DFT results

[PET-OMAD-S (machine-learned potential)] SrCaOsH6 (space group F-43m): unit cell volume = 398.6 Å³, number of atoms in the cell = 36, volume per atom = 11.07 Å³
[DFT (r2SCAN)] SrGaGe (strontium gallium germanide) (space group P3m1): unit cell volume (3 atoms) = 74.88 Å³, volume per atom = 24.96 Å³
[DFT (r2SCAN)] Cs2CeI3Br3 (space group P1): unit cell volume (9 atoms) = 392.5 Å³, volume per atom = 43.61 Å³
[PET-MAD-S 1.6 (machine-learned potential)] NbMo₂WIr₈Al₄ (space group I4/mmm): unit cell volume (32 atoms) = 458.3 Å³, volume per atom = 14.32 Å³
[PET-OMat-S (machine-learned potential)] Sc-Co-Zn compound Sc₃CoZn₂ (space group P4/mmm): unit cell volume = 105.6 Å³, number of atoms in the cell = 6
[DFT (r2SCAN)] CdSb₂ (cadmium antimonide) (space group Pna2₁): unit cell volume (12 atoms) = 432.0 Å³, volume per atom = 36.00 Å³
[HSE06+D3] CS₂ (space group Cmce): unit cell volume (Z = 4) = 354.4 Å³
[DFT (LDA)] CaAs2 (space group P21/m): unit cell volume = 127.2 Å³, number of atoms in the cell = 6, volume per atom = 21.21 Å³
[BLYP] KClF (space group I4/mmm): unit cell volume = 289.4 Å³, number of formula units Z = 4
[DFT (PBEsol)] Sc₄Ta₃C₇ (scandium tantalum carbide) (space group R3̄m): unit cell volume (hexagonal axes, 42 atoms) = 485.5 Å³, volume per atom = 11.56 Å³
[DFT (r2SCAN)] CaYH₄ (calcium yttrium hydride) (space group P4/mmm): unit cell volume = 73.92 Å³, number of atoms in the cell = 6
[DFT (PBEsol)] SrBiO₂I (space group Cmcm): unit cell volume = 449.7 Å³, number of atoms in the cell = 20
[DFT (PBE)] rhombohedral Bi: unit cell volume (hexagonal axes, 6 atoms) = 223.2 Å³
[DFT (r2SCAN)] Na₂PdS₂ (sodium palladium sulfide) (space group Immm): unit cell volume = 197.0 Å³, number of formula units Z = 2
[DFT (r2SCAN)] C15 ZrCo₂ (space group Fd3̄m): unit cell volume (24 atoms) = 335.0 Å³
[OFR2] Ti-Mo-Au compound Ti₂MoAu (space group P4/mmm): unit cell volume (Z = 1) = 63.94 Å³